Computed values

At the PBE+U level, V₂Rb₂O₃F₂ (C2/m, monoclinic) shows a volume of the conventional unit cell (36 atoms) of 726.5 Å³ and a volume per atom of 20.18 Å³. According to SevenNet-0 (machine-learned potential), Ag₄Mg₂Ba (I4/mmm, tetragonal) has a unit cell volume of 325.0 Å³ and a number of atoms in the cell of 14.